First-principles data

Compound; Symmetry; Method; Result
CuHgInTe3; Cm; HSE06; "unit-cell volume (Z = 2) 385.1 Å³; volume per atom 32.09 Å³"
2H-elemental silver; -; SCC-DFTB (tight binding); unit-cell volume (2 atoms) 38.59 Å³
calcium cobalt vanadium oxide CaCo3V4O12; Im-3, #204; PET-OMat-S (machine-learned potential); "unit-cell volume (Z = 2) 410.1 Å³; volume per atom 10.25 Å³"
Na2La2Ag(BO3)3; Amm2, #38; r2SCAN; unit-cell volume (34 atoms) 433.2 Å³
nickel iron fluoride NiFeF6; P-1, #2; r2SCAN+U; "unit-cell volume 92.96 Å³; number of formula units Z 1"
Sr(N3)2; I4/mmm; r2SCAN; "unit-cell volume 220.8 Å³; number of atoms in the cell 14"
In3Al3PAs5; P3m1, #156; r2SCAN; "unit-cell volume 301.6 Å³; number of atoms in the cell 12"
intermetallic FeCoAgPb; F-43m, #216; PBE; unit-cell volume (Z = 4) 267.6 Å³
intermetallic BaSrPd4Sn2; P-6m2, #187; r2SCAN; "unit-cell volume (8 atoms) 199.8 Å³; volume per atom 24.98 Å³"
In2Al2NAs3; P-4m2, #115; GFN1-xTB (tight binding); unit-cell volume (Z = 1) 167.4 Å³
hafnium molybdenum platinum sulfide HfMoPtS6; P3m1, #156; r2SCAN+rVV10; "unit-cell volume (9 atoms) 177.7 Å³; volume per atom 19.74 Å³"
Ti3Ru2In3; P-62m; r2SCAN+D3(BJ)+SOC; unit-cell volume (Z = 1) 138.3 Å³
TaS2 (tantalum(IV) sulfide); R-3m, #166; rev-vdW-DF2; unit-cell volume (hexagonal axes, Z = 6) 348.4 Å³
CoSnF7; P-1; r2SCAN+U+rVV10; unit-cell volume (Z = 2) 223.7 Å³
beta-Ti3Au; -; r2SCAN; "unit-cell volume 131.5 Å³; number of atoms in the cell 8"
thallium mercury sulfide Tl2Hg3S4; C2/c, #15; SCAN; "unit-cell volume 962.6 Å³; number of formula units Z 4"
intermetallic KMgBi; P4/nmm, #129; SevenNet-0 (machine-learned potential); "unit-cell volume 211.8 Å³; number of formula units Z 2"
In2BSb3; Imm2, #44; PET-OMat-S (machine-learned potential); unit-cell volume (12 atoms) 353.1 Å³
intermetallic CsPt; P6_3/mmc, #194; r2SCAN+rVV10; "unit-cell volume 142.6 Å³; number of formula units Z 2; volume per atom 35.65 Å³"
magnesium cadmium selenide MgCd2Se3; P3m1, #156; PW91; "unit-cell volume 170.7 Å³; number of atoms in the cell 6; volume per atom 28.46 Å³"
Cs2VCl4Br2; I4/mmm, #139; r2SCAN; "unit-cell volume 571.3 Å³; number of atoms in the cell 18; volume per atom 31.74 Å³"
Li2Ga2S3Se; C2, #5; r2SCAN; "unit-cell volume 332.3 Å³; number of formula units Z 2"
Ag2SnAsS4; P1, #1; r2SCAN; "unit-cell volume 169.1 Å³; number of formula units Z 1"
rock salt NaCl; Fm-3m, #225; SevenNet-0 (machine-learned potential); unit-cell volume (Z = 4) 184.0 Å³
MgAgF4; I4/mcm; PET-MAD-S 1.6 (machine-learned potential); "unit-cell volume 277.8 Å³; number of atoms in the cell 24; volume per atom 11.57 Å³"
Cs2SrSe2O8; R-3m; r2SCAN; "unit-cell volume (hexagonal axes) 696.8 Å³; number of atoms in the cell 39"
hexagonal perovskite barium vanadium sulfide; -; r2SCAN; "unit-cell volume 224.2 Å³; number of formula units Z 2"
SiGe; Pmma, #51; PET-OMAD-S (machine-learned potential); "unit-cell volume 84.95 Å³; number of formula units Z 2"
titanium tin fluoride TiSnF8; Cmmm, #65; r2SCAN+rVV10; unit-cell volume (Z = 2) 243.2 Å³
BaCrO2; P4/mmm; r2SCAN+U; unit-cell volume (4 atoms) 62.28 Å³
ZrSnS4; P2/m; PBE+D3(BJ); unit-cell volume (6 atoms) 133.0 Å³
intermetallic LaPt; Cmcm, #63; r2SCAN+rVV10; unit-cell volume (8 atoms) 199.1 Å³